Simulation summary

[r2SCAN+rVV10] Ca2In3Bi3 (#47): Bi 6p-band center vs. E_F (occupied states) = -2.69 eV
[DFT (r2SCAN)] Cu2NiPSe4 (#1): Se 4p-band center vs. E_F (occupied states) = -4.49 eV